Crystal	Space group	Theory	Calculated absorption edge offset above Eg [eV]	Direct absorption onset at α = 10 μm⁻¹ [eV]	Absorption coefficient at 589 nm from direct transitions [per μm]	Ideal solar cell efficiency η (thickness L = 0.5 μm, direct absorption) [%]
FeMo4O15Sr5	P1, triclinic	r2SCAN+U shifted to the HSE06 gap	0.27	1.51	20	26.4